Simulation summary

Q: What does r2SCAN+rVV10 give for InSbSe (space group Cm) (absolute temperature 600 K)?
A: The lattice thermal conductivity within one 100 nm grain (a) is 0.33 W/(m K), the lattice thermal conductivity within one 100 nm grain (b) is 2.2 W/(m K) and the lattice thermal conductivity within one 100 nm grain (c) is 0.66 W/(m K).

Q: What does r2SCAN + spin-orbit coupling give for n-type carriers in Sr3Li4Ge2N6 (space group C2/m)?
A: The highest power factor over relaxation time (300 K) is 9.8 ×10¹⁰ W/(m K² s), the highest power factor over relaxation time (600 K) is 28 ×10¹⁰ W/(m K² s) and the highest power factor over relaxation time (900 K) is 44 ×10¹⁰ W/(m K² s).

Q: What does r²SCAN give for Al2Sr2Si (space group C2/m)?
A: The bulk modulus is 44 GPa.

Q: What does r²SCAN give for HfSrO3 (space group R-3)?
A: The bulk modulus is 128 GPa.

Q: What does r2SCAN+rVV10 give for C16H40Br6Mg4O5 (space group I-4)?
A: The electron density of states mass is 0.89 m_e, the effective density of conduction states at 300 K is 2.1e+19 per cm³, the distance to the next conduction band is 0.58 eV, the hole mass is 2.1 m_e, the hole density of states mass is 9.7 m_e and the effective density of valence states at 300 K is 7.6e+20 per cm³.

Task: estimate the r²SCAN result for Ba(H2PO4)2 (space group Pccn).
Answer: elastic constant (C11) 95.0 GPa, elastic constant (C12) 30.8 GPa, elastic constant (C13) 46.6 GPa, elastic constant (C22) 43.8 GPa, elastic constant (C23) 14.1 GPa and elastic constant (C33) 72.8 GPa

Task: estimate the r2SCAN+rVV10 result for AuBiPb2Te2S3 (space group Pmmn).
Answer: highest phonon frequency 279 cm-1, mean phonon frequency 118 cm-1, Debye temperature of the mean phonon frequency 226 K, widest phonon gap 20 cm-1, zero point energy 21.9 meV/atom and isochoric specific heat at 298 K 0.185 J/(g K)

Task: estimate the optB86b-vdW result for defect chalcopyrite HgGa2Se4 (space group I-4).
Answer: net magnetic moment 0.00 μB per atom

Task: estimate the r2SCAN+rVV10 result for amorphous Ga91Mg9 oxide (remark: a learned potential made the glass).
Answer: harmonic heat capacity (100 K) 0.205 J/(g K), harmonic heat capacity (150 K) 0.312 J/(g K), harmonic heat capacity (200 K) 0.396 J/(g K), harmonic heat capacity (250 K) 0.460 J/(g K), harmonic heat capacity (300 K) 0.508 J/(g K) and harmonic heat capacity (400 K) 0.571 J/(g K)

Task: estimate the LC-ωPBE result for chalcopyrite CuAlSe2 (space group I-42d) (+0.75% uniaxial strain along [110]).
Answer: lowest optical phonon at the zone centre (negative if imaginary) 67.72 cm⁻¹

Q: What does r2SCAN+rVV10 give for CaHfZnSb3 (space group P21/m)?
A: The electrons per atom (filled shells, Hf 5d) is 3.0, the band centre from the Fermi level (filled shells, Hf 5d) is -2.49 eV, the electrons per atom (filled shells, Zn 3d) is 10, the band centre from the Fermi level (filled shells, Zn 3d) is -7.49 eV, the electrons per atom (filled shells, Sb 5s) is 1.7 and the band centre from the Fermi level (filled shells, Sb 5s) is -9.15 eV.

Q: What does a learned potential give for glassy Te0.495Se0.255Ge0.25?
A: The density is 4.893 g/cm³, the number density is 29.043 atoms/nm³ and the mean coordination is 2.581.

Task: estimate the HSE result for NbAlSr2O6 (space group P4/mmm).
Answer: computed band gap 1.92 eV

Task: estimate the r²SCAN result for CuLa3O6 (space group P2/m) (absolute temperature 300 K).
Answer: frequency below which heat is carried in 100 nm grains (50%) 83 cm-1 and frequency below which heat is carried in 100 nm grains (90%) 330 cm-1

Q: What does r²SCAN give for FeAcN2 (space group P3_121)?
A: The mean spins with what they induce (Fe) is 3.87 μB.

Task: estimate the r2SCAN+rVV10 with HSE06 band edges result for Se on Br's site in SrThBr6 (space group Pmma) (site 4i at 0.07 0 0.86).
Answer: unpaired electrons (charge +2) 1, unpaired electrons (charge +1) 0.00, unpaired electrons (charge 0) 1 and unpaired electrons (charge -1) 0.00

Task: estimate the r²SCAN result for Ga2AuMg6 (space group P-62m).
Answer: colour CIELAB (L*) 90, colour CIELAB (a*) 1, colour CIELAB (b*) 2 and colour CIELAB (C*) 2

Q: What does r²SCAN give for Ir4CaP3 (space group P4/mmm)?
A: The reflectance (450 nm) is 52 %, the reflectance (550 nm) is 50 %, the reflectance (633 nm) is 51 % and the reflectance (650 nm) is 51 %.

Q: What does LDA+SOC give for Cu5CoPt4 (space group C2/m)?
A: The density of states within about 0.2 eV of the Fermi level is 0.947 states/eV per atom, the largest spin moment on one atom is 1.762 μB and the largest orbital moment on one atom, in size is 0.054 μB.

Task: estimate the r2SCAN+SOC result for the (001) surface of LuPb2 (space group I4/mmm) (11.0 Å film) (remark: doubtful).
Answer: density of states within about 0.2 eV of the Fermi level 0.780 states/eV per atom

Task: estimate the r2SCAN+rVV10 result for Pt2MnAsF3 (space group P4/nmm) (remark: the magnetic order is undecided).
Answer: net magnetic moment 0.69 μB per atom

Task: estimate the r2SCAN+rVV10 with HSE06 band edges result for an Y monovacancy in Y2TeSe2 (space group Immm).
Answer: transition level above valence band (+3/+2) 0.27 eV, transition level below conduction band (+3/+2) 1.87 eV, transition level above valence band (+2/+1) 0.30 eV, transition level below conduction band (+2/+1) 1.84 eV, transition level above valence band (+1/-2) 0.74 eV and transition level below conduction band (+1/-2) 1.40 eV

Q: What does r2SCAN+rVV10 with HSE06 band edges give for Pm on Bi's site in skippenite (Bi2TeSe2) (space group R-3m) (in the growth that favours it most)?
A: The formation energy with Fermi level in mid gap is 0.59 eV.

Q: What does r2SCAN+rVV10 give for CuBSe2(103) [I-42d] on top of CuAlS2(103) [I-42d] (remark: not checked against measurements)?
A: The valence offset (film less substrate) is 0.66 eV and the conduction offset (film less substrate) is 0.07 eV.